crystal; system; method; result
4H-silicon carbide; substitutional O impurity at the C site complexed with a substitutional B impurity at the Si site (O_C–B_Si); r2SCAN; "binding energy of the complex ((B_Si-O_C)[+1] formed from B_Si[-1] + O_C[+2], energy released on pairing) 2.47 eV; binding energy of the complex ((B_Si-O_C)[0] formed from B_Si[-1] + O_C[+1], energy released on pairing) 1.75 eV"
zinc-blende Si0.5Ge0.5; O interstitial complexed with a substitutional B impurity at the Ge site (O_i–B_Ge), alloy in an ordered configuration; HSE06; "binding energy of the complex (p-type limit, EF = Ev, energy released on pairing) 0.81 eV; binding energy of the complex (EF = Ev + Eg/2, energy released on pairing) 0.81 eV; binding energy of the complex (n-type limit, EF = Ec, energy released on pairing) 0.81 eV; binding energy of the complex (neutral pair from neutral constituents, energy released on pairing) 0.81 eV"